DFT results

At the r²SCAN level, Mn2Sn3O8 in P63mc shows an altermagnetic (AM) stabilisation energy ΔE = min(E_non-AM) − min(EAM) of -1.3 meV per magnetic atom. At the r²SCAN level, Dy4Na5Si4O16F in I-4, #82 shows a √⟨u²⟩ per Cartesian component for Na at 0 K of 0.069 Å, a √⟨u²⟩ per Cartesian component for Dy at 0 K of 0.030 Å, a √⟨u²⟩ per Cartesian component for Si at 0 K of 0.040 Å, a √⟨u²⟩ per Cartesian component for O at 0 K of 0.057 Å and a √⟨u²⟩ per Cartesian component for F at 0 K of 0.062 Å. At the HSE level, tetragonal Ni3P shows a magnetization M of 0.21 μB/atom. At the GGA-PBEsol level, GaAl3Au2Ti2 in Fmmm, #69 shows an average DOS within approximately ±0.2 eV of the Fermi level of 0.493 states/eV per atom.